Formula & Symmetry & Theory & Result \\
\hline
rhombohedral Al$_3$BaBr$_{12}$ & R3c & r²SCAN & Curie temperature 23 K \\
orthorhombic Cr$_2$O$_3$F & Imma & r²SCAN & Curie temperature 476 K; mean field temperature 722 K; Curie Weiss temperature 682 K; magnon bandwidth 289 meV \\
rhombohedral CrV$_4$ & R$\bar{3}$m & r²SCAN & Curie temperature 136 K; mean field temperature 233 K; Curie Weiss temperature -186 K; magnon bandwidth 188 meV \\
cubic VMn$_2$Ge & Fm$\bar{3}$m & r²SCAN & Curie temperature 1930 K; mean field temperature 2530 K; Curie Weiss temperature -2570 K; magnon bandwidth 1040 meV \\